| compound | symmetry | case | functional | remark | result |
|---|---|---|---|---|---|
| monoclinic Li2SnO3 | - | - | r2SCAN shifted to the HSE06 gap | - | direct absorption onset at α = 1 μm⁻¹ 5.29 eV; calculated blueshift of the absorption onset from the bandgap 0.19 eV; direct absorption onset at α = 10 μm⁻¹ 5.78 eV; 589 nm absorption coefficient due to k-conserving transitions 0.00 per μm; η_max of an ideal 0.5 μm thick solar cell (direct transitions only) 0.0 % |
| Ge6S7 | Cmcm | - | r2SCAN+D4 | - | calculated Kane energy at the minimum direct band gap 1.76 eV |
| cubic WRu2Zn | Fm-3m | - | DFT (r2SCAN) | - | C11 425 GPa; C12 210 GPa; C44 144 GPa |
| LiFeCr4O8 | F-43m | - | r2SCAN+U | - | mean vibrational wavenumber of the Li sublattice 413 cm-1; mean vibrational wavenumber of the Fe sublattice 265 cm-1; mean vibrational wavenumber of the Cr sublattice 322 cm-1; mean vibrational wavenumber of the O sublattice 484 cm-1 |
| orthorhombic NiZn2 | Cmcm | - | DFT (r2SCAN) | - | Ni 3d projected DOS at the Fermi level (states/eV per Ni atom) 0.40; Zn 3d projected DOS at the Fermi level (states/eV per Zn atom) 0.008 |
| rhombohedral Ga2Al5As4Bi3 | R3m | - | optB86b-vdW | - | calculated band gap Eg 0.00 eV |
| tetragonal GaAl5Sb4As2 | P-4m2 | - | HSE06 with spin-orbit coupling | - | calculated band gap Eg 1.25 eV |
| monoclinic C14H15FeNO2 | P21 | - | r2SCAN+rVV10 | - | EFG tensor eigenvalue Vzz for N -5.84 ×10²¹ V/m²; η of the EFG at N 0.64; size of the N NMR quadrupolar coupling CQ 2.89 MHz; highest N NQR frequency 2.63 MHz; EFG tensor eigenvalue Vzz for Fe 11.3 ×10²¹ V/m²; η of the EFG at Fe 0.11 |
| monoclinic YFe3Al9 | C2/m | - | DFT (r2SCAN) | - | density of states at the Fermi level 0.33 per eV per atom |
| monoclinic Ba3LaO4 | C2/m | -3% biaxial strain parallel to (001) | WC | - | mean atomic volume 18.8 Å³/atom |
| tetragonal Ti2Si | I4/mcm | - | DFT (r2SCAN) | - | highest lattice vibrational frequency 453 cm-1; phonon band center 269 cm-1; Debye temperature from the mean lattice vibrational frequency 517 K; maximum phonon gap width Δω_max 0 cm-1; zero-point energy 50.1 meV/atom; specific isochoric heat capacity cv at T = 298 K 0.521 J/g·K |
| orthorhombic NaPu(CO3)2 | Pmc21 | - | r2SCAN+U | - | formation energy from the elements -2.29 eV/atom |
| rhombohedral RaPdF6 | R-3m | - | r2SCAN shifted to the HSE06 gap | - | RI at 589 nm (polarization ⊥ c) 1.72; index of refraction for c-polarized light (589 nm) 1.76 |
| K4PbGe3 | P-4b2 | - | hybrid DFT (HSE06) | - | calculated direct band gap 1.32 eV |
| tetragonal Ti8Ga4N | P4/mmm | - | DFT (r2SCAN) | - | magnetic moment 0.00 μB per atom |
| rhombohedral Mg2InUS6 | R3 | - | DFT (r2SCAN) | - | ab-plane effective electron mass 1.9 m_0; me*[001] 1.2 m_0 |
| LiB2N2H11 | P21/c | - | r2SCAN+rVV10 | - | band gap pressure coefficient 200 meV/GPa; calculated bandgap volume deformation potential αV -2.92 eV; calculated logarithmic volume derivative of the minimum direct bandgap -2.31 eV; bulk modulus 14.6 GPa |
| rhombohedral KNaSn2I6 | R3 | - | r2SCAN+rVV10 | - | EFG tensor eigenvalue Vzz for K 0.49 ×10²¹ V/m²; η of the EFG at K 0.00; size of the K NMR quadrupolar coupling CQ 0.720 MHz; highest K NQR frequency 0.360 MHz; EFG tensor eigenvalue Vzz for Na 0.082 ×10²¹ V/m²; η of the EFG at Na 0.00 |
| triclinic ScPSe2S2 | P-1 | conduction electrons | HSE06 + SOC | - | thermopower S with 1e+18 carriers/cm³ at 900 K -657 uV/K; thermopower S with 1e+19 carriers/cm³ at 900 K -459 uV/K; thermopower S with 1e+20 carriers/cm³ at 900 K -262 uV/K; thermopower S with 1e+21 carriers/cm³ at 900 K -84 uV/K |
| cubic Ti6Ga2O | Fm-3m | - | DFT (r2SCAN) | - | surface energy γ of the lowest-energy face in its most stable termination 1.74 J/m^2; Φ (lowest-energy face, lowest-energy termination) 3.65 eV |
| tetragonal NaNpMo2O8 | I-4 | - | r2SCAN+U | - | magnetic moment 0.33 μB per atom |
| Th3Au4 | R-3 | - | DFT (r2SCAN) | metallic, and in good metals electrons carry most of the heat | Pugh's ratio B/G 5.26; longitudinal sound velocity 3.09 km/s; transverse wave speed cT 1.20 km/s; average sound velocity 1.36 km/s; Debye temperature 139 K; minimum lattice thermal conductivity 0.36 W/mK |
| rhombohedral Ba2Ti7O16 | R-3 | conduction electrons | r2SCAN + SOC | The electrons are so heavy that they may hop rather than move in bands, which the calculation assumes | thermopower S with 1e+18 carriers/cm³ at 600 K -858 uV/K; thermopower S with 1e+19 carriers/cm³ at 600 K -659 uV/K; thermopower S with 1e+20 carriers/cm³ at 600 K -461 uV/K; thermopower S with 1e+21 carriers/cm³ at 600 K -261 uV/K |
| pyrochlore Er2Mn2O7 | - | - | r2SCAN+U | - | effective density of states in the valence band at 300 K 2.4e+20 per cm³; VB1–VB2 splitting in the spin channel of the VBM 0.00 eV; absolute energy difference between the majority- and minority-spin VBMs 0.01 eV |
| triclinic C15H11F2NO | P-1 | - | r2SCAN+rVV10 | - | size of the N NMR quadrupolar coupling CQ 4.23 MHz; highest N NQR frequency 3.45 MHz |
| orthorhombic Zr2SeS3 | Pmn21 | - | r2SCAN+rVV10 | - | calculated band gap of the monolayer 1.16 eV; calculated lowest single-layer direct bandgap 1.23 eV |
| orthorhombic ZrNiSi | Pnma | - | HSE06 + SOC | - | relaxation-time-normalized electrical conductivity of the undoped crystal at 300 K 29 ×10¹⁸ per Ω m s; relaxation-time-normalized electrical conductivity of the undoped crystal at 600 K 32 ×10¹⁸ per Ω m s; relaxation-time-normalized electrical conductivity of the undoped crystal at 900 K 37 ×10¹⁸ per Ω m s |
| monoclinic HgIn5Br6 | C2/m | - | r2SCAN+rVV10 shifted to the HSE06 gap | - | calculated blueshift of the absorption onset from the bandgap 0.07 eV; direct absorption onset at α = 10 μm⁻¹ 0.67 eV; 589 nm absorption coefficient due to k-conserving transitions 4.1 per μm; η_max of an ideal 0.5 μm thick solar cell (direct transitions only) 15.2 % |
| delta-Ni2Al3 | - | - | DFT (r2SCAN) | - | reflectance at 450 nm 38 %; reflectance at 550 nm 44 %; reflectance at 633 nm 46 %; reflectance at 650 nm 46 % |
| BeCd4Se3Te2 | Imm2 | - | DFT (r2SCAN) | - | harmonic mean of the directional hole effective masses 0.265 m_0 |
| ZrScRu7 | Cm | - | SevenNet-l3i5 (machine-learned potential) | without LO-TO splitting | highest optical phonon frequency at Γ 309 cm-1 |
| scheelite-type BaWO4 | I41/a | +2.4% shear strain between [110] and [001] | hybrid DFT (HSE06) | - | lowest Γ-point phonon frequency excluding acoustic modes (imaginary reported as negative) 64.31 cm-1 |